Computed values

Calculations on V2CuGa (Ama2, no. 40) with DFT (PBEsol) yield a unit cell volume (Z = 4) of 208.7 Å³ and a volume per atom of 13.05 Å³.